cubic ZrN(100)/hexagonal MgTe(10-10) junction by r²SCAN+rVV10 (remark: this method failed a lab check: work of separation) => W_sep 0.70 J/m^2
AlHf2 (Cmcm) by LDA+SOC => density of states N(E) averaged over approximately E_F ± 0.2 eV 0.814 states/eV per atom
C2Fe2Sc (Fddd) by r²SCAN + SOC => magnetocrystalline anisotropy K 0.11 MJ/m³, MCA energy 0.017 meV per magnetic atom, spin magnetization 0.12 T
monoclinic HfO2, (C_O + N_O) complex by DFT-HSE06 (remark: C_O–N_O(+7) may not be converged; the host may rearrange around C_O(+6); C_O(+6) may not be converged; the host may rearrange around N_O(+6); N_O(+6) may not be converged; a level of C_O–N_O may be missing) => binding energy of the complex (Fermi level at the host's own trapped hole's level, energy cost of separating the pair) -4.22 eV
Sc2IrCu (Fm-3m) by HSEsol => calculated band gap E_g 0.0 eV
NbTa8 (I4/mmm) by DFT-r2SCAN => ρλ along the worst axis 5.21 ×10⁻¹⁶ Ω m²
SnGe3S8 (C2/m) by DFT (LDA) (remark: doubtful) => average electron effective mass 0.40 m_0
monolayer HfS2 on Re(0001) by r²SCAN+rVV10 with HSE06 band edges (remark: this method failed a lab check: a barrier's change between two contacts, against spectra) => φ_Bn 0.286 eV, φ_Bp 1.77 eV
Br5C2La4 (Immm) by r²SCAN+rVV10 => imaginary dielectric function ε_2 (interband only) at 3 eV 3.3, imaginary dielectric function ε_2 (interband only) at 5 eV 2.6
Cs2HgS2 (Pbam) by r²SCAN+rVV10 => mean net atomic charge of Cs from Bader analysis 0.80 e, mean net atomic charge of Hg from Bader analysis 0.31 e, mean net atomic charge of S from Bader analysis -0.95 e
Ag4InF7 (P-1) by DFT-HSE06 => high-frequency relative permittivity 3.06, refractive index 1.75, birefringence Δn 0.067, normal-incidence reflectivity from ε_∞ 0.074, electronic polarizability volume 16.8 Å³ per formula unit
F8MnY2 (C2/m), at 300 K by r²SCAN+U => cutoff frequency for 50% of the phonon heat transport 66 cm-1, cutoff frequency for 90% of the phonon heat transport 230 cm-1
C3H14N2O11S2U (P-1) by r²SCAN+rVV10 => energy above the hull (EAH) 71 meV atom⁻¹, cohesive energy 4.41 eV/atom, D_calc 3.12 g cm⁻³, formation energy per atom including spin-orbit coupling -1.115 eV/atom
RbSc3Ta2W2O16 (C2/m) by DFT-HSE06 => V/N 16 Å³ per atom
Br6CsCuSc (P1) by r²SCAN+rVV10 => saturation magnetization 0.042 T
CeLaNiSe4 (P21/m) by DFT-r2SCAN => calculated band gap E_g 0.0 eV
CN2Ra (I4/mcm) by DFT-HSE06 => calculated minimum vertical gap between the valence and conduction bands 3.92 eV
Rb10Sn12Sr (I-43m) by DFT-r2SCAN => energy above the hull (EAH) 0.0 meV atom⁻¹, cohesive energy 2.51 eV/atom, D_calc 4.07 g cm⁻³, formation energy per atom including spin-orbit coupling -0.407 eV/atom
BaSe3Si (C2/m) by r²SCAN+rVV10 and r²SCAN => strongest infrared line wavenumber 405 cm-1, I_IR of the strongest band 535 km/mol, total infrared absorption intensity 1303 km/mol, highest polar LO phonon frequency 498 cm-1
Co4Pt5 (I4/mmm) by MACE-MPA-0 (machine-learned potential) => single-crystal elastic constant C44 135.8 GPa, VRH Poisson's ratio 0.320, polycrystalline P-wave velocity 4.829 km/s, polycrystalline transverse sound velocity 2.485 km/s, θ_D^el 344.9 K
AgCuInGaTe4 (I-4) by r²SCAN's bands fitted to HSE06's (with spin-orbit coupling) => electronic band gap used (HSE06 hybrid functional, spin-orbit effects included) 0.85 eV
BLa3S6 (Cmc21) by DFT-HSE06 => calculated band gap E_g 2.7 eV
Cr2O8RbSc (Pnma) by DFT-HSE06 => calculated band gap E_g 4.0 eV
MgPd3 (Pmmn) by DFT-r2SCAN => bare intraband plasma frequency ħω_p 3.64 eV, minimum principal-axis bare plasma energy ħω_p,min 2.80 eV, position of the lowest plasmon resonance 7.08 eV, plasmonic figure of merit −ε′/ε″ at 633 nm 0.21, solar absorptance α_s (opaque) 39 %, T_vis of a 10 nm film 25 %